Calculated properties

## La2AgAs2S [C2/m]
PBEsol+D3(BJ) results
calculated energy band gap: 0.42 eV

## cubic ordered Ga0.25Al0.75P [P-43m], silicon-on-aluminum substitution
r2SCAN with HSE06 band edges results
(+/0) charge transition level above the VBM: 2.15 eV
(+/0) charge transition level below the CBM: 0.16 eV

## orthorhombic IrNb(001) surface [Pmma], terminated by Ir over 2 Nb
r2SCAN results
work function φ: 4.55 eV

## Cu3VS3Se [R3m], +1.5% uniaxial strain along [11-20], other dimensions held
r2SCAN results
average nearest-neighbor distance: 2.249 Å
d_min(Cu–first shell): 2.279 Å
distance from Cu to its farthest first-shell neighbor: 2.755 Å

## amorphous Ge31As19Se50
r2SCAN+rVV10 results
remark: a learned potential made the glass; its conductivities tend to be high
Cahill-Pohl lower limit to the thermal conductivity at 300 K: 0.32 W/mK
Cahill-Pohl minimum thermal conductivity at high temperature: 0.33 W/mK
longitudinal speed of sound: 2.60 km/s
transverse sound velocity: 1.43 km/s

## hexagonal TiSeTe [P63mc]
rVV10 results
frequency of the lowest Γ-point optical mode (negative values denote imaginary frequencies): 15.20 cm-1

## Cu2(PO4)F [C2/c], (20-1) surface, ending in O over F, from the bulk band edges
r2SCAN results
VBM depth below vacuum: 8.08 eV

## tetragonal Ag3Zr4 [I4/mmm]
r2SCAN results
formation energy per atom: -0.10 eV/atom

## triclinic ordered YGa1.5Al1.5B4O12 [P1]
r2SCAN shifted to the HSE06 gap results
n(0): 1.74
optical permittivity ε_opt: 3.03
refractive index n (λ = 589 nm): 1.76
long-wavelength birefringence: 0.074
birefringence Δn at 589 nm: 0.076
Abbe's number: 73

## cubic RuMnZr4O [F-43m]
r2SCAN results
formation energy per atom: -1.05 eV/atom

## trigonal Ga2Fr2Sb2O7 [P-3m1]
r2SCAN results
calculated energy band gap: 3.96 eV

## monoclinic IrFeSc4 [C2/c]
r2SCAN results
V_zz at the Fe nucleus: -3.74 ×10²¹ V/m²
EFG asymmetry (Fe): 0.08

## rock-salt TaC(110) surface [Fm-3m], terminated by TaC over TaC
r2SCAN results
surface energy γ: 3.44 J m⁻²
experiment: TaC (phase not stated): mean surface energy = 1.29 J/m² (1373 K)

## AgTaS3 [Cmcm]
HSE06 with spin–orbit coupling results
intrinsic carrier concentration at 300 K: 3.4e+15 cm⁻³
intrinsic carrier concentration at 600 K: 5.4e+17 cm⁻³
intrinsic carrier concentration at 900 K: 3.9e+18 cm⁻³

## amorphous Ge33Te39Se28
r2SCAN+rVV10 results
remark: a learned potential made the glass
mass per unit volume: 4.989 g/cm^3
Young's modulus: 22.130 GPa
⟨CN⟩: 2.680
average bond length d_avg: 2.544 Å
energy of formation: -0.049 eV/atom

## Fe3Al9Si [P63/mmc]
r2SCAN results
shear modulus G: 88.2 GPa
Young's modulus: 213 GPa
Poisson's ratio (μ): 0.21
crystal density: 4.07 g/cm^3
K: 122 GPa
A^U: 0.05

## orthorhombic CsIO3 [Pmn21]
PBE0-1/3+SOC results
frequency of the lowest Γ-point optical mode (negative values denote imaginary frequencies): 39.53 cm-1

## triclinic TeSe3O [P1]
r2SCAN with spin–orbit coupling results
remark: The undoped crystal's own electrons and holes change the coefficient by 10 μV/K or more up to 10¹⁸ per cm³ at 900 K, and the second set's often at heavier doping and lower temperature too. Those values hang on the gap, and on giving electrons and holes the same relaxation time. r2SCAN usually makes a gap too narrow. HSE06 gives these bands a gap of 1.70 eV
σ/τ at zero doping and T = 600 K: 3.6e-05 ×10¹⁸ per Ω m s
σ/τ at zero doping and T = 900 K: 0.0036 ×10¹⁸ per Ω m s

## Cs3RbSc2Br9 [P-3m1]
r2SCAN+rVV10 results
site-resolved magnetic moment (Sc): 0.35 Bohr magnetons

## rhombohedral Au7K4Ge2 [R-3m]
r2SCAN results
L* value: 72
a* value: 0.00
b* coordinate in CIELAB colour space: -4
C*_ab: 4

## tetragonal AlVCo [I4mm]
HSE06 results
remark: doubtful: it includes the strain energy of another functional's geometry
formation energy per atom: -0.17 eV/atom

## Ca2PdCu [P21/m]
r2SCAN results
plasma energy: 4.19 eV
Fermi velocity v_F (rms): 6.37 ×10⁵ m/s
electrical resistivity times electron MFP: 19.4 ×10⁻¹⁶ Ω m²
plasma frequency along the direction where it is lowest: 3.31 eV
maximum plasma frequency: 5.04 eV
resistivity scaling figure of merit ρλ for the best axis: 14.1 ×10⁻¹⁶ Ω m²

## LaIr3P [I4mm]
r2SCAN results
elastic stiffness constant C11: 287 GPa
elastic stiffness constant C12: 162 GPa
elastic stiffness constant C13: 163 GPa
elastic stiffness constant C33: 311 GPa
elastic stiffness constant C44: 81.0 GPa
elastic stiffness constant C66: 108 GPa

## orthorhombic Cu4Ca4Si3 [Cmcm]
HSE06 results
calculated energy band gap: 0.00 eV

## trigonal InZn3LaSr [P3m1]
PBEsol results
frequency of the lowest Γ-point optical mode (negative values denote imaginary frequencies): 64.23 cm-1

## AmI3 [R-3], at 300 K
r2SCAN+rVV10 results
lattice thermal conductivity (k_L): 0.31 W/mK
phonon thermal conductivity of the isotopically pure crystal: 0.31 W/mK
lattice thermal conductivity at a grain size of 100 nm: 0.28 W/mK
phonon thermal diffusivity D_ph: 0.33 mm²/s
constant-volume heat capacity: 0.93 MJ/(m³ K)
heat-capacity-weighted mean anharmonic linewidth relative to frequency (%): 3.7

## BaZrSi3O9 [P-6c2]
r2SCAN results
Ba-projected ⟨ω_ph⟩: 82 cm-1
Zr-projected ⟨ω_ph⟩: 233 cm-1
Si-projected ⟨ω_ph⟩: 595 cm-1
O-projected ⟨ω_ph⟩: 499 cm-1

## rhombohedral ordered Zn0.5Hg0.5PbO3 [R3]
HSE06 results
volume: 13.1 Å³/atom

## monolayer α-In2Se3 (tetrahedral In down) supported on Mo (111)
r2SCAN+rVV10 results
remark: the sheet didn't stay whole
work per unit area to rigidly separate the interface: 4.87 J m⁻²
interlayer spacing at the contact: 1.34 Å
WF of the contact: 4.14 eV
sheet-induced vacuum level shift: 1.30 eV

## tetragonal ordered ScIn0.75Al0.25 [P4/mmm]
r2SCAN results
net spin moment: 0.00 μ_B/atom

## rhombohedral Zr2B2C [R-3m]
PBEsol results
volume: 11.2 Å³/atom

## fcc Al (111)/rhombohedral B (10-11) stack, coincidence cell 2
r2SCAN+rVV10 with HSE06 band edges results
remark: this method failed a lab check: a barrier's change between two metals on one substrate
barrier height Φ_Bn: 1.53 eV
barrier height Φ_Bp: 0.525 eV